DFT results

BaPdZn2Ga (P4/mmm) | r2SCAN | plasma frequency: 3.84 eV | rms Fermi velocity: 4.66 ×10⁵ m/s | resistivity times mean free path: 17.8 ×10⁻¹⁶ Ω m² | lowest plasma frequency: 3.49 eV | highest plasma frequency: 4.45 eV | resistivity times mean free path along best axis: 13.6 ×10⁻¹⁶ Ω m²